According to r2SCAN, Au₉RhHo₅ (space group I4mm, No. 107) has a shear modulus G of 40 GPa and a Young modulus of 107 GPa. According to r2SCAN, Mg5InGa6 (space group Immm) has a shear modulus G of 20.5 GPa, a Young modulus of 54.6 GPa, a Poisson's ratio σ of 0.33, a density of 4.77 g cm⁻³, a hydrostatic bulk modulus of 53.8 GPa and a universal anisotropy index A^U of 0.36. According to r2SCAN, L10 CdPt has a shear modulus G of 53.8 GPa, a Young modulus of 145 GPa, a Poisson's ratio σ of 0.35, a density of 15 g cm⁻³, a hydrostatic bulk modulus of 159 GPa and a universal anisotropy index A^U of 0.63. At the r2SCAN level, Pd₂OF₂ (space group I4₁/amd, No. 141) shows a shear modulus G of 10.8 GPa, a Young modulus of 30.3 GPa, a Poisson's ratio σ of 0.40, a density of 4.72 g cm⁻³, a hydrostatic bulk modulus of 52.7 GPa and a universal anisotropy index A^U of 8.4. At the r2SCAN level, Ga₃RuGd (space group Pm-3m, No. 221) shows a shear modulus G of 65.5 GPa, a Young modulus of 166 GPa, a Poisson's ratio σ of 0.27, a density of 8.82 g cm⁻³, a hydrostatic bulk modulus of 118 GPa and a universal anisotropy index A^U of 0.37. At the r2SCAN+rVV10 level, GaLa₃Te₂ (space group Fddd, No. 70) shows a shear modulus G of 29 GPa and a Young modulus of 73 GPa. At the r2SCAN level, Y2Ag3BiSe6 (space group C2/m) shows a shear modulus G of 17.8 GPa, a Young modulus of 48.7 GPa, a Poisson's ratio σ of 0.37, a density of 6.71 g cm⁻³, a hydrostatic bulk modulus of 59.9 GPa and a universal anisotropy index A^U of 1.3. At the PBEsol level, Zr₇N₈ (space group Fm-3m, No. 225) shows a shear modulus G of 165 GPa and a Young modulus of 403 GPa.